Simulation summary

KVTeO5 (No. 14) was studied in DFT (r2SCAN), where its elastic stiffness C44 equals 20.1 GPa, its elastic stiffness C55 equals 33.8 GPa, its elastic stiffness C66 equals 20.9 GPa, its elastic stiffness C15 equals 18.9 GPa, its elastic stiffness C25 equals 5.6 GPa and its elastic stiffness C35 equals 16.8 GPa.
Ti4CrAu3 (P4/mmm) was studied in DFT (r2SCAN), where its elastic stiffness C11 equals 196 GPa, its elastic stiffness C12 equals 103 GPa, its elastic stiffness C13 equals 110 GPa, its elastic stiffness C33 equals 180 GPa, its elastic stiffness C44 equals 76.0 GPa and its elastic stiffness C66 equals 50.5 GPa.
Within DFT (r2SCAN), BaSb2B4O12 (No. 15) is found to have an elastic stiffness C44 of 55.5 GPa, an elastic stiffness C55 of 55.5 GPa, an elastic stiffness C66 of 71.9 GPa, an elastic stiffness C15 of 28.6 GPa, an elastic stiffness C25 of -7.0 GPa and an elastic stiffness C35 of -22.2 GPa.
Within DFT (r2SCAN), BaSiO3 (No. 2) is found to have an elastic stiffness C44 of 18.0 GPa, an elastic stiffness C55 of 15.5 GPa, an elastic stiffness C66 of 29.1 GPa, an elastic stiffness C14 of -3.4 GPa, an elastic stiffness C15 of 2.0 GPa and an elastic stiffness C16 of -11.8 GPa.
Within DFT (r2SCAN), NaCdIn2(PO4)3 (No. 15) is found to have an elastic stiffness C44 of 40.4 GPa, an elastic stiffness C55 of 53.1 GPa, an elastic stiffness C66 of 27.2 GPa, an elastic stiffness C15 of 1.6 GPa, an elastic stiffness C25 of -3.7 GPa and an elastic stiffness C35 of -19.3 GPa.
Within DFT (r2SCAN), Heusler Ir2MnGa is found to have an elastic stiffness C11 of 307 GPa, an elastic stiffness C12 of 203 GPa and an elastic stiffness C44 of 137 GPa.
Within DFT (r2SCAN), Sc3Te2Se (No. 12) is found to have an elastic stiffness C44 of 53.8 GPa, an elastic stiffness C55 of 53.0 GPa, an elastic stiffness C66 of 36.7 GPa, an elastic stiffness C15 of -20.0 GPa, an elastic stiffness C25 of 19.8 GPa and an elastic stiffness C35 of 0.3 GPa.
Within r²SCAN+rVV10, C6H13NO3 (P-1) is found to have an elastic stiffness C44 of 8.3 GPa, an elastic stiffness C55 of 7.3 GPa, an elastic stiffness C66 of 10.1 GPa, an elastic stiffness C14 of -2.4 GPa, an elastic stiffness C15 of -0.4 GPa and an elastic stiffness C16 of 2.7 GPa.
Ag2MgF5 (No. 60) was studied in DFT (r2SCAN), where its elastic stiffness C44 equals 9.4 GPa, its elastic stiffness C55 equals 23.2 GPa and its elastic stiffness C66 equals 19.3 GPa.
Mg4IrCu3 (P4/mmm) was studied in DFT (r2SCAN), where its elastic stiffness C11 equals 177 GPa, its elastic stiffness C12 equals 17.0 GPa, its elastic stiffness C13 equals 84.0 GPa, its elastic stiffness C33 equals 111 GPa, its elastic stiffness C44 equals 72.9 GPa and its elastic stiffness C66 equals 5.9 GPa.
YSc2Cu (Cmcm) was studied in DFT (r2SCAN), where its elastic stiffness C11 equals 98.0 GPa, its elastic stiffness C12 equals 42.2 GPa, its elastic stiffness C13 equals 49.5 GPa, its elastic stiffness C22 equals 109 GPa, its elastic stiffness C23 equals 44.5 GPa and its elastic stiffness C33 equals 78.3 GPa.
Within DFT (r2SCAN), Zr7S12 (P-1) is found to have an elastic stiffness C44 of 29.7 GPa, an elastic stiffness C55 of 25.9 GPa, an elastic stiffness C66 of 50.7 GPa, an elastic stiffness C14 of -2.1 GPa, an elastic stiffness C15 of -0.3 GPa and an elastic stiffness C16 of 0.8 GPa.